harmonic phonons (r2SCAN, with PBEsol+U's Born charges) gives Li2Ni19Si6O32 [C2/m] a harmonic vibrational entropy at 298 K from r2SCAN of 909 J/(mol K), a highest zone-centre mode frequency from r²SCAN, neglecting LO–TO splitting of 929 cm⁻¹, a softest optical mode frequency at the Γ point (r2SCAN, negative for an unstable mode) of 69 cm⁻¹, an average phonon frequency (r2SCAN) of 404 cm⁻¹, a ZPVE (r²SCAN) of 75.2 meV per atom and a min. cell-doubling phonon freq. (r2SCAN, imaginary as negative) of 37 cm⁻¹.

r²SCAN predicts that Ag8Au2Zn3 [P-1] has an energy above the convex hull of 95 meV per atom, an E_coh per atom of 2.62 eV per atom, a total DOS at the Fermi energy of 0.28 per eV per atom, an unenhanced Sommerfeld coefficient γ of 8.5 mJ/(mol K²), a density ρ of 10.65 g/cc and an E_form (SOC) of 0.007 eV per atom.

r²SCAN predicts that Pd₈YBaB₂ [P6/mmm, no. 191] has an energy above the convex hull of 29 meV per atom, an E_coh per atom of 4.86 eV per atom, a total DOS at the Fermi energy of 0.25 per eV per atom, an unenhanced Sommerfeld coefficient γ of 7.1 mJ/(mol K²) and a density ρ of 9.17 g/cc.

PBEsol+DMFT gives V₃N₂ [R3̄c, no. 167] (at the lattice parameters of Nb₃N₂) a γ of 17.865 mJ/(mol K²).